Simulation summary

Compound  Space group  Theory  Cell parameter a [Å]  Lattice parameter b [Å]  Lattice parameter c [Å]  ρ [g/cm^3]  Average nearest-neighbor distance [Å]
KTlCdSnTe$_{4}$  I222  r²SCAN  7.345  8.618  8.693  5.946  3.012